According to r2SCAN+U, the (102̄) face of monoclinic NiNdB₅O₁₀ in P2₁/c, #14 (outermost layer O, subsurface Nd) has a surface energy of 0.97 J/m2. At the HSE level, trigonal OsNiSrO₆ in P312, #149 shows a sizes of the largest moments within atomic spheres (Ni) of 1.67 μB.